crystal, theory, remark, κAF at 300 K [W/mK], thermal diffusivity at 300 K [mm²/s]
(Hf0.93Ti0.07)O2 glass, r2SCAN+rVV10, a learned potential made the glass; this method failed its lab check; its conductivities tend to be low, 0.850, 0.334
Ta15.9Ti9.5Bi6.3O68.3 glass, r2SCAN+rVV10, a learned potential made the glass; this method failed its lab check; its conductivities tend to be low, 0.725, 0.310
amorphous Al72Sr28 oxide, r2SCAN+rVV10, a learned potential made the glass; this method failed its lab check; its conductivities tend to be low, 0.929, 0.428
amorphous Hf73Si27 oxide, r2SCAN+rVV10, a learned potential made the glass; this method failed its lab check; its conductivities tend to be low, 0.692, 0.295
amorphous Sb31As13Se56, r2SCAN+rVV10, a learned potential made the glass; this method failed its lab check; its conductivities tend to be low, 0.163, 0.123
"germanium-arsenic-selenium glass (37 at.% Ge, 23 at.% As and 40 at.% Se)", r2SCAN+rVV10, a learned potential made the glass; this method failed its lab check; its conductivities tend to be low, 0.190, 0.129
amorphous Nb78La8Ta8Si6 oxide, r2SCAN+rVV10, a learned potential made the glass; this method failed its lab check; its conductivities tend to be low, 0.706, 0.343
amorphous As39S61, r2SCAN+rVV10, a learned potential made the glass; this method failed its lab check; its conductivities tend to be low, 0.185, 0.130
Si22.9B9.1Zn4.4O63.7 glass, r2SCAN+rVV10, a learned potential made the glass; the cells have voids; this method failed its lab check; its conductivities tend to be low, 0.750, 0.437
"Si0.056C0.944:H glass (11 at.% H, ρ = 2.723 g/cm³)", r2SCAN+rVV10, a learned potential made the glass; this method failed its lab check; its conductivities tend to be low, 1.69, 0.839
Al34.8Li8.7O56.5 glass, r2SCAN+rVV10, a learned potential made the glass; this method failed its lab check; its conductivities tend to be low, 1.46, 0.590
Zn22.7Mg14.2In5.7Ga4.7O52.6 glass, r2SCAN+rVV10, a learned potential made the glass; this method failed its lab check; its conductivities tend to be low, 0.820, 0.309
Sn19.3Hf7.9Al7.3O65.5 glass, r2SCAN+rVV10, a learned potential made the glass; this method failed its lab check; its conductivities tend to be low, 0.800, 0.325
La16.6Hf13Si6.5O63.9 glass, r2SCAN+rVV10, a learned potential made the glass; this method failed its lab check; its conductivities tend to be low, 0.692, 0.314
"germanium-tellurium-selenium glass (49 at.% Ge, 32 at.% Te and 19 at.% Se)", r2SCAN+rVV10, a learned potential made the glass; this method failed its lab check; its conductivities tend to be low, 0.179, 0.129
"germanium-antimony-tellurium-sulfur glass (19 at.% Ge, 36 at.% Sb, 28 at.% Te and 17 at.% S)", r2SCAN+rVV10, a learned potential made the glass; this method failed its lab check; its conductivities tend to be low, 0.147, 0.115